DFT results

compound & space group & case & functional & result & experimental value \\
\hline
GeO$_{2}$ & Ima2, orthorhombic & -2% uniaxial deformation along [100] & r2SCAN+SOC & elastic strain energy 1.044 meV atom⁻¹; axial stress under uniaxial loading (tensile positive) -0.806 GPa & - \\
baddeleyite-type ZrO$_{2}$(111) with an Au(111) overlayer & - & - & r2SCAN+rVV10 with HSE06 band edges & barrier height Φ$_{Bn}$ 1.98 eV & Au on ZrO2: Schottky barrier for electrons = 3.5 eV (ALD film on (100) Si, internal photoemission) \\
CaHfTi$_{2}$O$_{7}$ & P$\bar{1}$, triclinic & vacant titanium site (Va$_{Ti}$), most favourable growth environment for this defect, position 2i, (x, y, z) = (0.08, 0.48, 0.25) & r2SCAN with HSE06 band edges & formation energy (charge -3, Fermi level at VBM) 10.56 eV; formation energy (charge -4, Fermi level at VBM) 12.34 eV & - \\
α-Ti & P63/mmc & +3% shear strain between [11-20] and [1-100] & SCAN & density of electronic states g(E) within roughly 0.2 eV on either side of the Fermi level 0.985 states/eV per atom; mean Fermi speed 3.030 10⁵ m/s; elastic strain energy 2.915 meV atom⁻¹; shear stress τ 1.506 GPa & - \\
LaAgIn & P$\bar{6}$m2, hexagonal & - & r2SCAN & spin polarization of the density of states at the Fermi level 30 % & - \\
rhombohedral LaOF & - & - & r2SCAN & modulus of elasticity in shear 53.6 GPa; Young modulus 140 GPa; Poisson's ratio 0.30; crystal density 6.04 g/cm³; B 119 GPa; universal anisotropy factor A$_{U}$ 0.10 & LaOF (CaF2 type, Fm-3m): density = 6 g/cm³ (X-ray density from lattice constants, X-ray diffraction) \\
Na$_{2}$CrVN$_{4}$ & I$\bar{4}$, tetragonal & - & HSE06 & calculated electronic band gap 0.55 eV & - \\
ordered K$_{0.5}$Na$_{0.5}$CuSe & P$\bar{3}$m1, trigonal & - & r2SCAN & valence-band separation E$_{v1}$ − E$_{v2}$ 0.00 eV & - \\